Calculated properties

crystal; system; theory; lattice thermal conductivity along the a axis within a single 100 nm grain [W/m-K]; lattice contribution to the thermal conductivity along b within one grain of size 100 nm [W/m-K]; intragrain lattice thermal conductivity along c for a grain size of 100 nm [W/m-K]
scheelite LuVO₄; T/K = 300; r2SCAN; 4.5; 4.5; 3.8